First-principles data

- Cr2OSe in P-4m2: LDA (remark: not the ground state) unit cell volume (Z = 1) 58.78 Å³
- 3C-GeC: GFN1-xTB (tight binding) unit cell volume 99.36 Å³, number of atoms in the cell 8
- IrIn2 in Fm-3m: PBEsol unit-cell volume 252.9 Å³, number of atoms in the cell 12
- BaAuCuZn in R3m: r2SCAN+SOC unit cell volume (hexagonal axes, 12 atoms) 287.8 Å³, volume per atom 23.98 Å³
- Mg2Cu4Al3 in Cmce: r2SCAN unit-cell volume 541.1 Å³, number of formula units Z 4
- TiV4W in F-43m: PBEsol volume of the unit cell (24 atoms) 335.8 Å³
- α-MnAs in P63/mmc: r2SCAN unit-cell volume 69.44 Å³, number of atoms in the cell 4
- Ru2Ge in Pnma: PBEsol unit cell volume (12 atoms) 162.9 Å³, volume per atom 13.58 Å³
- orthorhombic Mo2NiB2: SevenNet-l3i5 (machine-learned potential) volume of the conventional unit cell (Z = 2) 104.2 Å³
- TaAgAl in Imma: PET-OMat-S (machine-learned potential) cell volume V 198.8 Å³, number of atoms in the cell 12, volume per atom 16.56 Å³
- Sc2HfZrN4 in P4/mmm: r2SCAN unit cell volume 92.48 Å³, number of formula units Z 1
- RbIn5Te8 in I-4m2: r2SCAN+rVV10 unit cell volume 1057 Å³, number of formula units Z 2, volume per atom 37.76 Å³
- In4SnSb2Se in Ama2: PET-OMAD-S (machine-learned potential) unit-cell volume 1073 Å³, number of atoms in the cell 32, volume per atom 33.52 Å³
- TiO2 in C2/c: PBEsol unit cell volume (36 atoms) 677.1 Å³, volume per atom 18.81 Å³
- BiTh2N2 in I4/mmm: r2SCAN cell volume (10 atoms) 234.2 Å³
- AuAg4Sn in Pm: PBEsol cell volume V (6 atoms) 106.8 Å³